Simulation summary

Ac2SeSBr2 (#115) by r²SCAN+D3(BJ) (remark: doubtful: it includes the strain energy of another functional's geometry) → ΔH_mix relative to AcSBr (P4/nmm) and AcSeBr (P4/nmm) 10.81 meV atom⁻¹